Crystal & Space group & Case & Theory & Remark & Result \\
\hline
tetragonal Ga6RhLa & P4/mmm & - & r²SCAN & metallic, and in good metals electrons carry most of the heat & electronic heat conductivity λe at 300 K by the Wiedemann–Franz–Lorenz law 34 W m⁻¹ K⁻¹; bulk/shear modulus ratio 2.32; longitudinal sound velocity 4.48 km s⁻¹; vt 2.34 km s⁻¹; average speed of sound 2.62 km s⁻¹; θD 294 K; minimum lattice thermal conductivity 0.72 W m⁻¹ K⁻¹ \\
BaNb4O6 & P4/mmm & at 300 K & r²SCAN & metallic, and in good metals electrons carry most of the heat; the lattice part leaves out scattering by electrons, so may be too high & electronic heat conductivity λe at 300 K by the Wiedemann–Franz–Lorenz law 29 W m⁻¹ K⁻¹; κ_lat 11 W m⁻¹ K⁻¹; lattice contribution to thermal conductivity in the isotopically pure limit 11 W m⁻¹ K⁻¹; lattice thermal conductivity including grain-boundary scattering (100 nm grains) 7.9 W m⁻¹ K⁻¹; lattice contribution to the thermal diffusivity 4.4 mm²/s; isochoric volumetric heat capacity 2.55 MJ/(m³ K); anharmonic phonon linewidth as a percentage of phonon frequency (weighted by heat capacity) 0.77 \\
tetragonal In2Rh3Ti & P4/mmm & - & r²SCAN & metallic, and in good metals electrons carry most of the heat & Wiedemann–Franz estimate of the electron thermal conductivity in PBEsol at 300 K 31 W m⁻¹ K⁻¹; bulk/shear modulus ratio 2.74; longitudinal sound velocity 5.11 km s⁻¹; vt 2.53 km s⁻¹; average speed of sound 2.84 km s⁻¹; θD 336 K; minimum lattice thermal conductivity 0.89 W m⁻¹ K⁻¹ \\
orthorhombic V2TiB4 & Immm & - & r²SCAN & metallic, and in good metals electrons carry most of the heat & electronic heat conductivity λe at 300 K by the Wiedemann–Franz–Lorenz law 66 W m⁻¹ K⁻¹; bulk/shear modulus ratio 1.10; longitudinal sound velocity 10.8 km s⁻¹; vt 6.94 km s⁻¹; average speed of sound 7.63 km s⁻¹; θD 1101 K; minimum lattice thermal conductivity 3.2 W m⁻¹ K⁻¹ \\
YPd2O4 & I41/a & - & r²SCAN & metallic, and in good metals electrons carry most of the heat & electronic heat conductivity λe at 300 K by the Wiedemann–Franz–Lorenz law 22 W m⁻¹ K⁻¹; bulk/shear modulus ratio 2.62; longitudinal sound velocity 6.00 km s⁻¹; vt 3.02 km s⁻¹; average speed of sound 3.38 km s⁻¹; θD 442 K; minimum lattice thermal conductivity 1.3 W m⁻¹ K⁻¹ \\
orthorhombic Ti2Ge3Si & C222_1 & - & r²SCAN & metallic, and in good metals electrons carry most of the heat & electronic heat conductivity λe at 300 K by the Wiedemann–Franz–Lorenz law 53 W m⁻¹ K⁻¹; bulk/shear modulus ratio 1.30; longitudinal sound velocity 6.49 km s⁻¹; vt 4.00 km s⁻¹; average speed of sound 4.41 km s⁻¹; θD 529 K; minimum lattice thermal conductivity 1.3 W m⁻¹ K⁻¹ \\
ErSi & Cmcm & - & r²SCAN & metallic, and in good metals electrons carry most of the heat & electronic heat conductivity λe at 300 K by the Wiedemann–Franz–Lorenz law 33 W m⁻¹ K⁻¹; bulk/shear modulus ratio 1.37; longitudinal sound velocity 5.02 km s⁻¹; vt 3.05 km s⁻¹; average speed of sound 3.37 km s⁻¹; θD 365 K; minimum lattice thermal conductivity 0.82 W m⁻¹ K⁻¹ \\
tetragonal AlRh4Mg2Si & P4/mmm & - & r²SCAN & metallic, and in good metals electrons carry most of the heat & electronic heat conductivity λe at 300 K by the Wiedemann–Franz–Lorenz law 220 W m⁻¹ K⁻¹; bulk/shear modulus ratio 1.82; longitudinal sound velocity 6.38 km s⁻¹; vt 3.59 km s⁻¹; average speed of sound 4.00 km s⁻¹; θD 500 K; minimum lattice thermal conductivity 1.3 W m⁻¹ K⁻¹ \\
orthorhombic ZnPdNiCa2 & Imm2 & - & r²SCAN & metallic, and in good metals electrons carry most of the heat & electronic heat conductivity λe at 300 K by the Wiedemann–Franz–Lorenz law 65 W m⁻¹ K⁻¹; bulk/shear modulus ratio 2.27; longitudinal sound velocity 4.55 km s⁻¹; vt 2.40 km s⁻¹; average speed of sound 2.68 km s⁻¹; θD 294 K; minimum lattice thermal conductivity 0.70 W m⁻¹ K⁻¹ \\
cubic GaCuPt6 & Fm-3m & - & r²SCAN & metallic, and in good metals electrons carry most of the heat & electronic heat conductivity λe at 300 K by the Wiedemann–Franz–Lorenz law 21 W m⁻¹ K⁻¹; bulk/shear modulus ratio 3.51; longitudinal sound velocity 4.26 km s⁻¹; vt 1.94 km s⁻¹; average speed of sound 2.18 km s⁻¹; θD 265 K; minimum lattice thermal conductivity 0.75 W m⁻¹ K⁻¹ \\
tetragonal In2Ca2Sr2N & I4_1/amd & - & r²SCAN & metallic, and in good metals electrons carry most of the heat & electronic heat conductivity λe at 300 K by the Wiedemann–Franz–Lorenz law 13 W m⁻¹ K⁻¹; bulk/shear modulus ratio 1.31; longitudinal sound velocity 4.44 km s⁻¹; vt 2.73 km s⁻¹; average speed of sound 3.01 km s⁻¹; θD 297 K; minimum lattice thermal conductivity 0.60 W m⁻¹ K⁻¹ \\
Rh2TiGa & I4/mmm & - & r²SCAN & metallic, and in good metals electrons carry most of the heat & electronic heat conductivity λe at 300 K by the Wiedemann–Franz–Lorenz law 26 W m⁻¹ K⁻¹; bulk/shear modulus ratio 2.22; longitudinal sound velocity 6.03 km s⁻¹; vt 3.20 km s⁻¹; average speed of sound 3.58 km s⁻¹; θD 441 K; minimum lattice thermal conductivity 1.2 W m⁻¹ K⁻¹ \\
eta2-AlCu & C2/m & at 300 K & r²SCAN & metallic, and in good metals electrons carry most of the heat; the lattice part leaves out scattering by electrons, so may be too high & electronic heat conductivity λe at 300 K by the Wiedemann–Franz–Lorenz law 150 W m⁻¹ K⁻¹; κ_lat 5.0 W m⁻¹ K⁻¹; lattice contribution to thermal conductivity in the isotopically pure limit 5.1 W m⁻¹ K⁻¹; lattice thermal conductivity including grain-boundary scattering (100 nm grains) 3.2 W m⁻¹ K⁻¹; lattice contribution to the thermal diffusivity 1.8 mm²/s; isochoric volumetric heat capacity 2.75 MJ/(m³ K); anharmonic phonon linewidth as a percentage of phonon frequency (weighted by heat capacity) 2.3 \\
tetragonal Au3AgSc2 & P4mm & - & r²SCAN & metallic, and in good metals electrons carry most of the heat & Wiedemann–Franz estimate of the electron thermal conductivity in PBEsol at 300 K 69 W m⁻¹ K⁻¹; bulk/shear modulus ratio 2.46; longitudinal sound velocity 3.98 km s⁻¹; vt 2.05 km s⁻¹; average speed of sound 2.29 km s⁻¹; θD 259 K; minimum lattice thermal conductivity 0.65 W m⁻¹ K⁻¹ \\
ZrGa & I41/amd & - & r²SCAN & metallic, and in good metals electrons carry most of the heat & electronic heat conductivity λe at 300 K by the Wiedemann–Franz–Lorenz law 23 W m⁻¹ K⁻¹; bulk/shear modulus ratio 1.49; longitudinal sound velocity 5.79 km s⁻¹; vt 3.44 km s⁻¹; average speed of sound 3.81 km s⁻¹; θD 424 K; minimum lattice thermal conductivity 0.98 W m⁻¹ K⁻¹ \\
orthorhombic AlInMgSc & Pmmm & - & r²SCAN & metallic, and in good metals electrons carry most of the heat & electronic heat conductivity λe at 300 K by the Wiedemann–Franz–Lorenz law 90 W m⁻¹ K⁻¹; bulk/shear modulus ratio 1.26; longitudinal sound velocity 5.76 km s⁻¹; vt 3.58 km s⁻¹; average speed of sound 3.95 km s⁻¹; θD 432 K; minimum lattice thermal conductivity 0.97 W m⁻¹ K⁻¹ \\
hexagonal GaMo2TiC2 & P6_3/mmc & - & r²SCAN & metallic, and in good metals electrons carry most of the heat & electronic heat conductivity λe at 300 K by the Wiedemann–Franz–Lorenz law 13 W m⁻¹ K⁻¹; bulk/shear modulus ratio 1.73; longitudinal sound velocity 7.40 km s⁻¹; vt 4.23 km s⁻¹; average speed of sound 4.70 km s⁻¹; θD 610 K; minimum lattice thermal conductivity 1.7 W m⁻¹ K⁻¹ \\
filled skutterudite Ru4BaP12 & - & - & r²SCAN & metallic, and in good metals electrons carry most of the heat & electronic heat conductivity λe at 300 K by the Wiedemann–Franz–Lorenz law 8.4 W m⁻¹ K⁻¹; bulk/shear modulus ratio 1.57; longitudinal sound velocity 7.32 km s⁻¹; vt 4.30 km s⁻¹; average speed of sound 4.76 km s⁻¹; θD 565 K; minimum lattice thermal conductivity 1.4 W m⁻¹ K⁻¹ \\
monoclinic Pt6Si5 & P2_1/m & at 300 K & r²SCAN & metallic, and in good metals electrons carry most of the heat; the lattice part leaves out scattering by electrons, so may be too high & Wiedemann–Franz estimate of the electron thermal conductivity in PBEsol at 300 K 17 W m⁻¹ K⁻¹; a-axis lattice thermal conductivity 2.1 W m⁻¹ K⁻¹; lattice contribution to the b-axis thermal conductivity 2.1 W m⁻¹ K⁻¹; LTC along the c-axis 1.9 W m⁻¹ K⁻¹ \\
orthorhombic VYB4 & Pbam & - & r²SCAN & metallic, and in good metals electrons carry most of the heat & Wiedemann–Franz estimate of the electron thermal conductivity in PBEsol at 300 K 18 W m⁻¹ K⁻¹; bulk/shear modulus ratio 1.05; longitudinal sound velocity 9.79 km s⁻¹; vt 6.34 km s⁻¹; average speed of sound 6.96 km s⁻¹; θD 962 K; minimum lattice thermal conductivity 2.7 W m⁻¹ K⁻¹ \\
orthorhombic AlGaCuTa & Pmmm & - & r²SCAN & metallic, and in good metals electrons carry most of the heat & electronic heat conductivity λe at 300 K by the Wiedemann–Franz–Lorenz law 95 W m⁻¹ K⁻¹; bulk/shear modulus ratio 1.71; longitudinal sound velocity 5.40 km s⁻¹; vt 3.10 km s⁻¹; average speed of sound 3.44 km s⁻¹; θD 419 K; minimum lattice thermal conductivity 1.1 W m⁻¹ K⁻¹ \\
BaNiCu2 & R3m & - & r²SCAN & metallic, and in good metals electrons carry most of the heat & electronic heat conductivity λe at 300 K by the Wiedemann–Franz–Lorenz law 58 W m⁻¹ K⁻¹; bulk/shear modulus ratio 2.73; longitudinal sound velocity 3.81 km s⁻¹; vt 1.89 km s⁻¹; average speed of sound 2.12 km s⁻¹; θD 231 K; minimum lattice thermal conductivity 0.56 W m⁻¹ K⁻¹ \\
Ti3O & P-31c & - & r²SCAN & metallic, and in good metals electrons carry most of the heat & Wiedemann–Franz estimate of the electron thermal conductivity in PBEsol at 300 K 5.8 W m⁻¹ K⁻¹; bulk/shear modulus ratio 3.09; longitudinal sound velocity 6.97 km s⁻¹; vt 3.31 km s⁻¹; average speed of sound 3.73 km s⁻¹; θD 466 K; minimum lattice thermal conductivity 1.3 W m⁻¹ K⁻¹ \\
hexagonal Zn5Pd & P-62m & - & r²SCAN & metallic, and in good metals electrons carry most of the heat & electronic heat conductivity λe at 300 K by the Wiedemann–Franz–Lorenz law 110 W m⁻¹ K⁻¹; bulk/shear modulus ratio 2.57; longitudinal sound velocity 4.56 km s⁻¹; vt 2.31 km s⁻¹; average speed of sound 2.58 km s⁻¹; θD 320 K; minimum lattice thermal conductivity 0.88 W m⁻¹ K⁻¹ \\